First-principles data

r2SCAN gives Sc3PdAu2In3 (P-62m) a percent change of axes for 1 percent of volume (a) of 0.18 and a percent change of axes for 1 percent of volume (c) of 0.64.